At the r2SCAN+rVV10 level, Ba2GaSnP [P2_1/m, No. 11] shows a phonon free energy at 50 K of 22 meV per atom, a phonon free energy at 100 K of 15 meV per atom, a phonon free energy at 200 K of -13 meV per atom, a phonon free energy at 298 K of -52 meV per atom, a phonon free energy at 600 K of -216 meV per atom and a phonon free energy at 1000 K of -493 meV per atom.